Computed values

## tetragonal Ti2VGa (#123)
r²SCAN results
resistivity–mean free path product along the worst axis: 15.3 ×10⁻¹⁶ Ω m²

## tetragonal BaNb4O6 (#123)
r²SCAN results
resistivity–mean free path product along the worst axis: 26.5 ×10⁻¹⁶ Ω m²

## tetragonal SrLa3 (#123)
r²SCAN results
resistivity–mean free path product along the worst axis: 44.9 ×10⁻¹⁶ Ω m²

## rhombohedral Sc8P3NSe4 (#166)
r²SCAN results
resistivity–mean free path product along the worst axis: 37.6 ×10⁻¹⁶ Ω m²

## rhombohedral Sr2Pt6AlP (#166)
r²SCAN results
resistivity–mean free path product along the worst axis: 94.7 ×10⁻¹⁶ Ω m²

## orthorhombic Co3Pd3Pt2 (#65)
r²SCAN results
resistivity–mean free path product along the worst axis: 12.1 ×10⁻¹⁶ Ω m²
spin polarization of the current: 51 %

## tetragonal YHfCu2 (#123)
r²SCAN results
resistivity–mean free path product along the worst axis: 23.8 ×10⁻¹⁶ Ω m²

## orthorhombic Nb12PtIn3 (#47)
r²SCAN results
resistivity–mean free path product along the worst axis: 23.1 ×10⁻¹⁶ Ω m²

## tetragonal Ti8PdAu3 (#123)
r²SCAN results
resistivity–mean free path product along the worst axis: 27.4 ×10⁻¹⁶ Ω m²

## ScNb5 (Cmmm)
r²SCAN results
resistivity–mean free path product along the worst axis: 9.86 ×10⁻¹⁶ Ω m²

## Ta4Nb5Mo (P4/mmm)
r²SCAN results
resistivity–mean free path product along the worst axis: 7.80 ×10⁻¹⁶ Ω m²

## rhombohedral CaLaPt10Sb2 (#148)
r²SCAN results
resistivity–mean free path product along the worst axis: 25.5 ×10⁻¹⁶ Ω m²